Simulation summary

CsRbI$_2$O$_6$ (Pm, #6) | r2SCAN | theoretical band gap: 3.29 eV
Pr$_2$CeNa$_3$S$_6$ (C2/m, #12) | HSE06 (remark: 4f levels left out) | theoretical band gap: 2.74 eV
Au$_2$Pd$_2$Ca$_7$(010) surface (Imm2, #44), 7.6 Å slab | HSE06 | theoretical band gap: 0.00 eV
double perovskite IrMgEu$_2$O$_6$ | HSE06 | theoretical band gap: 0.83 eV
MoIn$_2$O$_6$ (P321, #150) | HSE06 | theoretical band gap: 3.39 eV
UK$_2$O$_2$Se$_2$ (C2/m, #12) | HSE06 | theoretical band gap: 2.24 eV
NpBa$_2$K$_2$O$_6$ (C2/m, #12) | HSE06 | theoretical band gap: 4.15 eV
GaCeSbO$_6$ (P$\bar{3}$1c, #163) | HSE06 | theoretical band gap: 3.38 eV